Simulation summary

Q: What does Boltzmann equation in r²SCAN+rVV10 give for Al2GeSb4Zn (space group I-4) (temperature: 300)?
A: The direction-averaged lattice thermal conductivity κL at 300 K from dispersion-corrected r2SCAN is 27.4 W/m-K, the smallest principal value of the lattice thermal conductivity tensor at 300 K from the Boltzmann transport equation with r²SCAN is 25.16 W/m-K, the κL,max/κL,min at 300 K (r2SCAN, BTE) is 1.13, the average frequency-normalised phonon linewidth at 300 K (Boltzmann transport, r2SCAN) is 0.58 % and the relative coherence contribution to the lattice thermal conductivity at 300 K (BTE, r2SCAN) is 0.23 %.